Li2GaAl3 intermetallic (No. 47)
functional: PET-OMat-S (machine-learned potential)
cell volume V (6 atoms): 106.2 Å³
volume per atom: 17.70 Å³

TaNbAu (P21/m)
functional: DFT-r2SCAN
cell volume: 105.8 Å³
number of atoms in the cell: 6
volume per atom: 17.63 Å³

Sc5SiSe5 (No. 12)
functional: DFT-r2SCAN
cell volume (Z = 2): 484.2 Å³
volume per atom: 22.01 Å³

Sr8NiIn2 intermetallic (No. 12)
functional: DFT-r2SCAN
unit cell volume (22 atoms): 969.5 Å³

Cd5S2Te3 (No. 119)
functional: PET-OMAD-S (machine-learned potential)
volume of the unit cell (20 atoms): 602.3 Å³

Ti4O3N2 (No. 12)
functional: DFT-r2SCAN
cell volume (72 atoms): 714.2 Å³
volume per atom: 9.920 Å³

Na2MnGe2Se6 (No. 140)
functional: r²SCAN0
unit cell volume (44 atoms): 1215 Å³

NbNBr (No. 156)
functional: PBE+D3(BJ)
volume of the conventional unit cell (12 atoms): 205.5 Å³

H3Se2 (No. 1)
functional: HSE06+D3
remark: doubtful: two programs disagree under rev-vdW-DF2
unit cell volume (10 atoms): 190.6 Å³

CaNbSbO6 (Cm)
functional: MACE-MPA-0 (machine-learned potential)
unit cell volume (Z = 2): 260.6 Å³
volume per atom: 14.48 Å³

Ca3Ag2Zn2P4 (P-3m1)
functional: DFT-HSE06
unit cell volume (Z = 1): 225.1 Å³

manganese chromium selenide MnCr2Se4 (No. 12)
functional: r²SCAN+rVV10
conventional cell volume: 278.7 Å³
number of atoms in the cell: 14

sodium rubidium hydride NaRb3H4 (No. 42)
functional: DFT-r2SCAN
unit cell volume (64 atoms): 1554 Å³

hcp Li
functional: DFT-r2SCAN
volume of the unit cell (2 atoms): 41.98 Å³
volume per atom: 20.99 Å³

hafnium osmium antimonide Hf5OsSb2 (No. 140)
functional: DFT-PBE
unit cell volume (Z = 4): 686.4 Å³

Li2C2N2SeS (No. 6)
functional: DFT-PBEsol
unit cell volume: 173.7 Å³
number of formula units Z: 1
volume per atom: 21.71 Å³

BaSr3Sb2O (No. 107)
functional: r²SCAN+rVV10
unit-cell volume: 442.1 Å³
number of formula units Z: 2

tantalum tungsten carbide TaWC2 (No. 12)
functional: MACE-MPA-0 (machine-learned potential)
cell volume: 260.5 Å³
number of atoms in the cell: 24

ZnRh2SiS6 (No. 8)
functional: r²SCAN+rVV10
unit cell volume: 1410 Å³
number of atoms in the cell: 80
volume per atom: 17.62 Å³

strontium silver tin sulfide SrAg2SnS4 (No. 23)
functional: DFT-r2SCAN
conventional cell volume: 384.7 Å³
number of formula units Z: 2

In2Al5As5Sb2 (No. 160)
functional: DFT-PBE
unit cell volume (hexagonal axes, 42 atoms): 1136 Å³
volume per atom: 27.04 Å³

AlBN2 (No. 26)
functional: MACE-MPA-0 (machine-learned potential)
volume of the unit cell (Z = 2): 64.57 Å³

Zr5Ti intermetallic (No. 189)
functional: DFT-r2SCAN
unit cell volume: 134.7 Å³
number of formula units Z: 1

Cs2ZnPb intermetallic (No. 84)
functional: DFT-HSE06
cell volume: 764.6 Å³
number of formula units Z: 4
volume per atom: 47.79 Å³